[MEAM (force field)] α-Ti (P6₃/mmc, #194), at 5 GPa: lowest optical phonon at the zone centre (negative if imaginary) = 175.6 cm⁻¹
[DFT-PBEsol] cuprite Cu₂O, at 15 GPa: lowest optical phonon at the zone centre (negative if imaginary) = 50.65 cm⁻¹, birefringence (extraordinary less ordinary index) = 0.000
[Tersoff (force field)] 4H-SiC, -0.8% uniaxial strain along [0001]: lowest optical phonon at the zone centre (negative if imaginary) = 214.3 cm⁻¹
[DFT (LDA)] SiO₂ (P3₁21, #152), +1.2% biaxial strain in the (0001) plane: lowest optical phonon at the zone centre (negative if imaginary) = 125.1 cm⁻¹, mean electronic relative permittivity = 2.499, long-wavelength refractive index (mean over directions) = 1.581, birefringence (extraordinary less ordinary index) = 0.007; vs lab value: unstrained SiO2 (quartz, P3121): refractive index = 1.544 (optical frequencies), size of the birefringence = 0.009 (amethyst quartz); unstrained SiO2 (α-quartz, P3121): electronic permittivity = 2.4
[EAM (force field)] AgCuAl₂ (P6̄m2, #187) (remark: doubtful: it relaxed to a cell whose proportions differ from the given one's by over 8%): lowest optical phonon at the zone centre (negative if imaginary) = 54.26 cm⁻¹
[DFT-PBEsol] 2H-AgCoO2 (P63/mmc): lowest optical phonon at the zone centre (negative if imaginary) = 41.88 cm⁻¹, mean lattice thermal conductivity at 300 K = 61.24 W/(m K), lattice thermal conductivity across the c axis at 300 K = 77.50 W/(m K), lattice thermal conductivity along the c axis at 300 K = 28.73 W/(m K), mean lattice thermal conductivity at 300 K with a single isotope of each element = 62.14 W/(m K)
[PET-OMat-S (machine-learned potential)] InGa₂P₂As (P3m1, #156): lowest optical phonon at the zone centre (negative if imaginary) = 50.94 cm⁻¹, mean lattice thermal conductivity at 300 K = 27.09 W/(m K), lattice thermal conductivity across the c axis at 300 K = 28.26 W/(m K), lattice thermal conductivity along the c axis at 300 K = 24.75 W/(m K), mean lattice thermal conductivity at 300 K with a single isotope of each element = 27.54 W/(m K)
[PET-MAD-S 1.6 (machine-learned potential)] NbMo2Pt (P42/mmc): lowest optical phonon at the zone centre (negative if imaginary) = 55.50 cm⁻¹